Computed values

r2SCAN gives Pd5Pt2Cu4 [C2/m, no. 12] a 400–700 nm absorption cross section per volume of a sphere in water in the small-particle limit of 17 μm²/μm³ and a 700–1350 nm absorption cross section per volume of a sphere in water in the small-particle limit of 3.3 μm²/μm³.